Calculated properties

r2SCAN shifted to the HSE06 gap gives Cs6CaF8 (R-3, No. 148) an ordinary refractive index at 589 nm of 1.53 and a refractive index nc at 589 nm of 1.54.

r2SCAN meta-GGA gives Mn2CoZn (P4mm, No. 99) (remark: doubtful: two programs disagree under PBEsol; without LO-TO splitting) a top zone-centre optical mode of 255 cm^-1.

WC gives CsKNa2Zn4P4 (I4mm) (remark: doubtful: it includes the strain energy of another functional's geometry) a formation enthalpy of -0.43 eV atom⁻¹.

r2SCAN with HSE06 band edges gives a substitutional lithium impurity at the zinc site in β-Zn2P2O7 (remark: further charges may be stable) a transition level ε(0/-1) measured from the VBM of 1.25 eV and a transition level ε(0/-1) measured down from the CBM of 4.69 eV.

HSE06 hybrid DFT gives RbTl2TaF8 (P2/m, No. 10) a computed electronic band gap of 4.22 eV.

DFT (PBEsol) gives In3Te2Se2 (R-3m, No. 166) a K0 of 35 GPa.

r2SCAN meta-GGA predicts that Sr2ZnUO6 (P21/c, No. 14) has a density of states effective mass for electrons of 43 m_e, an electron effective density of states (Nc) at room temperature of 7.1e+21 cm⁻³, an energy offset of the second conduction band from the first of 0.00 eV, a mh* of 1.6 m_e, a valence band DOS mass of 5.1 m_e and an effective density of states at the valence band edge at room temperature of 2.9e+20 cm⁻³.

HSE06 hybrid DFT predicts that C4H7BrINTe2 (Cc) (+2% uniaxial strain along [001]) (remark: doubtful) has an effective mass of electrons of 4.74 m_e.

r2SCAN meta-GGA gives MoN2 (P-6m2, No. 187) (at a pressure of 16 GPa) a ΔV/V of -4.241 %.

r2SCAN meta-GGA predicts that the (010) surface of Cs2RbCo(CN)6 (P21/c) (ending in N (out of CN2) over CN (out of CN2), C, Cs, N, C, RbCo, C, N, Cs, C, CN2, CN2 and C) has a surface energy γ of 0.22 J m-2.

r2SCAN meta-GGA gives ScTi5Ga3 (P63/mcm, No. 193) a (ρλ)_max (worst transport axis) of 44.3 ×10⁻¹⁶ Ω m².

r2SCAN + spin-orbit coupling gives electrons as charge carriers in hexagonal ZnIn2S4 (P-3m1, No. 164) (remark: The undoped crystal's own electrons and holes change the coefficient by 10 μV/K or more up to 10¹⁸ per cm³ at 600 K and up to 10¹⁹ at 900 K, and the second set's often at heavier doping and lower temperature too. Those values hang on the gap, and on giving electrons and holes the same relaxation time. r2SCAN usually makes a gap too narrow. HSE06 gives these bands a gap of 1.00 eV) a Seebeck coefficient S at room temperature and doping concentration 1e+18 cm⁻³ of -313 uV/K, a Seebeck coefficient S at room temperature and doping concentration 1e+19 cm⁻³ of -139 uV/K and a Seebeck coefficient S at room temperature and doping concentration 1e+20 cm⁻³ of -30 uV/K.